DFT results

Crystal & Symmetry & Theory & Result \\
\hline
tetragonal LaTa$_{2}$Fe$_{3}$ & No. 123 & r2SCAN+rVV10 & unit cell volume 95.20 Å³; number of atoms in the cell 6 \\
tetragonal Cs$_{2}$SrAuBi & No. 129 & DFT-PBE & cell volume V 483.0 Å³; number of atoms in the cell 10; volume per atom 48.30 Å³ \\
C11H11N5O4 & P-1 & r2SCAN+rVV10 & unit-cell volume 570.4 Å³; number of atoms in the cell 62 \\
YCu7O12 & Im-3 & DFT (r2SCAN) & cell volume V (40 atoms) 377.6 Å³ \\
monoclinic Zn$_{2}$MnTa$_{2}$O$_{8}$ & No. 15 & r2SCAN+U & volume of the unit cell (52 atoms) 599.6 Å³ \\
monoclinic IrSnS$_{4}$ & No. 10 & HSE06+D3(BJ) & cell volume 108.1 Å³; number of atoms in the cell 6 \\
rhombohedral NaCaF$_{3}$ & No. 161 & r2SCAN+rVV10 & volume of the unit cell (hexagonal axes, 30 atoms) 429.3 Å³ \\
rhombohedral InBiO$_{2}$ & No. 166 & MACE-MPA-0 (machine-learned potential) & unit cell volume (hexagonal axes, 12 atoms) 206.9 Å³ \\
monoclinic Hf$_{3}$Zr$_{2}$S$_{8}$Te$_{2}$ & No. 8 & HSE06+D3 & unit cell volume 752.3 Å³; number of formula units Z 2 \\
hexagonal Mg$_{4}$As$_{2}$Se & No. 187 & PET-OMat-S (machine-learned potential) & volume of the unit cell 195.6 Å³; number of atoms in the cell 7 \\
rhombohedral CdZnSSe & No. 160 & Stillinger-Weber (force field) & cell volume V (hexagonal axes) 285.9 Å³; number of formula units Z 3 \\
tetragonal K$_{2}$AlH$_{5}$ & No. 123 & DFT-PBEsol & cell volume 120.3 Å³; number of atoms in the cell 8 \\
tetragonal BaBi$_{2}$Pb & No. 123 & r2SCAN+rVV10 & cell volume 133.5 Å³; number of atoms in the cell 4 \\
BaPtZnGa & R3m & DFT-PBEsol & unit cell volume (hexagonal axes, Z = 3) 285.2 Å³ \\
Ce2GdTh6 & I4mm & DFT (r2SCAN) & conventional cell volume 572.9 Å³; number of atoms in the cell 18; volume per atom 31.83 Å³ \\
orthorhombic BaCa$_{2}$S$_{3}$ & No. 71 & N12 & unit-cell volume 306.7 Å³; number of atoms in the cell 12 \\
orthorhombic cesium tin triiodide & No. 62 & DFT (r2SCAN) & conventional cell volume (Z = 4) 910.4 Å³ \\
MgCoB & P4/nmm & PET-OMat-S (machine-learned potential) & unit cell volume (Z = 2) 70.20 Å³ \\
InTaO4 & C2/m & DFT (r2SCAN) & cell volume V (24 atoms) 341.7 Å³; volume per atom 14.24 Å³ \\
ScCrIr4Ga2 & P4/mmm & DFT (r2SCAN) & conventional cell volume (Z = 1) 115.4 Å³ \\
In5Au2Sb7 & R3m & DFT-PBE & conventional cell volume (hexagonal axes) 1460 Å³; number of atoms in the cell 42 \\
B2 ZrRu & Pm-3m & DFT (r2SCAN) & unit cell volume (2 atoms) 34.63 Å³ \\
Ca2Si3 & C2/m & DFT-PBEsol & unit cell volume (Z = 2) 222.5 Å³ \\
cubic praseodymium(III) hydride & No. 225 & DFT (r2SCAN) & cell volume (16 atoms) 165.3 Å³ \\